* Ba2BiSbBr2 [P-4m2]: r2SCAN+rVV10 unit cell volume (Z = 1) 205.5 Å³, volume per atom 34.25 Å³
* CoNbB₂ [No. 62]: PBEsol unit cell volume (Z = 4) 149.9 Å³, volume per atom 9.371 Å³